## Tm2MoO6 [No. 15]
r2SCAN results
average electron effective mass: 9.70 mₑ